Calculated properties

Q: What does DFT-PBEsol give for NbSiAs [P4/nmm, #129] (at 4 GPa)?
A: The resistivity times mean free path, ρλ (along c) is 48.58 10⁻¹⁶ Ω m².